Computed values

Within HSE06, InCu₂Rh in P4/mmm is found to have a unit cell volume (Z = 1) of 57.61 Å³.
TiHfO₄ in C2/m was studied in r²SCAN, where its unit-cell volume equals 307.0 Å³ and its number of atoms in the cell equals 24.
Within PBEsol, NbTaGeSi₃ in P4mm is found to have a conventional cell volume of 88.81 Å³ and a number of atoms in the cell of 6.
Within r²SCAN, Zr₂GeO₂ in Pmmn is found to have a unit cell volume (20 atoms) of 290.0 Å³.
B27 TiSi was studied in PBE+rVV10L, where its conventional cell volume (8 atoms) equals 118.4 Å³.
Within BLYP, RhCaSb₂ in P4/nmm is found to have a cell volume V of 212.1 Å³, a number of formula units Z of 2 and a volume per atom of 26.52 Å³.
Within PBE, NbMo in Cmmm is found to have a conventional cell volume (Z = 2) of 67.15 Å³ and a volume per atom of 16.79 Å³.
InB₄N₅ in Imm2 was studied in SCAN+rVV10, where its cell volume equals 146.2 Å³ and its number of formula units Z equals 2.